Within optB88-vdW, Au$_2$Cu$_2$ScSn (No. 44) (remark: doubtful: the cell and its end members may not have kept one structure) is found to have an energy of mixing ΔE$_{mix}$ (reference states: ScCu$_4$Sn and ScAu$_4$Sn, both in space group F-43m) of -39.42 meV per atom.